Formula & Space group & Method & Result \\
\hline
Nb7RhS16 & Pmma, no. 51 & a learned potential, harmonic, at constant volume, without any electrons' part, on a structure that the potential relaxed and DFT didn't & constant-volume heat capacity CV at 298 K (MLIP, harmonic approximation) 521 J/(mol K) \\
ZnCo2Ge2 & Pmma, no. 51 & r²SCAN & energy above the convex hull 67 meV atom⁻¹; cohesive energy (E_coh) 3.76 eV per atom; Fermi-level density of states 0.33 per eV per atom; bare Sommerfeld coefficient 3.95 mJ/(mol K²); D_calc 8.32 g/cm³ \\